compound, space group, case, theory, remark, result, observed
La₃LuBeS₇, P6₃, -, DFT (r2SCAN), -, absolute value of eQV_zz/h at the lutetium nucleus 320 MHz; highest-frequency Lu NQR line 68.6 MHz; principal component of the electric field gradient at the beryllium site 0.079 ×10²¹ V/m²; η_Q(Be) 0.00; absolute value of eQV_zz/h at the beryllium nucleus 0.101 MHz; highest-frequency Be NQR line 0.050 MHz, -
Ag₂TaSbO₆, Fm-3m, -, DFT (r2SCAN), -, silver 4d occupation number per atom 10; occupied Ag 4d band center relative to the valence band maximum -1.21 eV; tantalum 5d occupation number per atom 2.4; occupied Ta 5d band center relative to the valence band maximum -4.48 eV; antimony 5s occupation number per atom 0.6; occupied Sb 5s band center relative to the valence band maximum -8.85 eV, -
K₄TlPu₃O₁₂, I4/m, -, r2SCAN+U, -, principal component of the electric field gradient at the potassium site 2.20 ×10²¹ V/m²; η_Q(K) 0.55; absolute value of eQV_zz/h at the potassium nucleus 3.21 MHz; highest-frequency K NQR line 1.68 MHz; principal component of the electric field gradient at the thallium site -2.78 ×10²¹ V/m²; η_Q(Tl) 0.00, -
PbGdCuSe3, Cmcm, -, r2SCAN+rVV10, -, m_h* (∥ b) 1.0 m_0; hole mass along the a-axis 1.2 m_0; hole effective mass along the c axis 3.6 m_0, -
ordered Sn₀.₅Ge₀.₅Se₀.₅Te₀.₅, Pmc2₁, -, HSEsol, -, "calculated direct gap E_g,dir 0.958 eV", -
Nb₂Al, Fmmm, -, hybrid DFT (HSE06), -, N(E) within ~0.2 eV of E_F 0.524 states/eV per atom; ⟨v_F⟩ 5.620 10⁵ m/s, -
orthorhombic lithium magnesium nitride, -, -, DFT (r2SCAN), -, energy above the convex hull 0.0 meV atom⁻¹; E_coh 3.47 eV per atom; density ρ 2.43 g cm⁻³, LiMgN (antifluorite type): density = 2.41 g/cm³
Sc2GaAlC, P4/mmm, -, DFT (r2SCAN), -, scandium 3d occupation number per atom 1.8; occupied Sc 3d band center relative to the Fermi level -2.43 eV; gallium 4s occupation number per atom 1.2; occupied Ga 4s band center relative to the Fermi level -6.38 eV; gallium 4p occupation number per atom 2.6; occupied Ga 4p band center relative to the Fermi level -1.98 eV, -
YbRh₃B₂, P6/mmm, -, DFT (r2SCAN), -, spectral extent of optical hyperbolicity 0.00 eV; average interband ε₂ between 800 and 2500 nm 29, -
lanthanum diarsenide (LaAs₂), P2₁/c, "Si replacing As, site 4e at 0.28 0.62 0.45, in the growth that favours it most", r2SCAN+rVV10 with HSE06 band edges, -, ΔH_f (E_F = E_VBM + E_g/2) 1.35 eV, -
ordered Sr₀.₇₅Ca₀.₂₅Ge, Cm, -, DFT (r2SCAN), -, mean bond length at the Sr site for 15-fold coordination 3.662 Å; mean bond length at the Ca site for 15-fold coordination 3.652 Å, -
Ba₅P₄, Cmce, "+3% biaxial strain in the (001) plane, other dimensions held", DD-r2SCANH, -, calculated electronic band gap 1.8 eV, -
h-lithium tetrahydroborate, -, -, hybrid DFT (HSE06), -, calculated electronic band gap 8.1 eV, -
KInSn₃Ge₂, Cmc2₁, "temperature: 300, mass of: K, mass: 85.5", "Boltzmann equation in PET-MAD, on a structure that the potential relaxed and DFT didn't, with K's mass set to 85.5", -, "average κ_L at room temperature (MLIP, BTE, one element's mass modified) 2.49 W/m·K; maximum directional κ_lat at room temperature from the phonon BTE with an ML potential and an artificial mass for one element 3.07 W/m·K; lowest directional κ_L at room temperature from the phonon Boltzmann transport equation using a machine-learning interatomic potential, with one element's mass modified 1.71 W/m·K; κ_L,max/κ_L,min at room temperature with the mass of one element altered (MLIP, BTE) 1.80; mean lattice thermal conductivity κ_l at room temperature from Boltzmann transport using an ML potential, with all elements monoisotopic and one assigned a different mass 2.54 W/m·K; average phonon linewidth-to-frequency ratio at room temperature from the Boltzmann transport equation using a machine-learned potential with the mass of one element altered 1.19 %", -
C₁₀H₇F₂N₃O, P-1, at 1.5 GPa, r2SCAN+rVV10, doubtful, average electron effective mass 8.62 m_0, -
tungstic oxide (WO₃), P2₁2₁2₁, -, DFT (r2SCAN), -, incompressibility 43 GPa, WO3 (P21/c): bulk modulus = 27 GPa